DFT results

MgInGaTe<sub>4</sub> [I-4]
functional: hybrid DFT (HSE06)
net magnetic moment: 0.00 μB per formula unit

V<sub>3</sub>Al [Pm-3n]
functional: LDA (VWN)
net magnetic moment: 0.00 μB per formula unit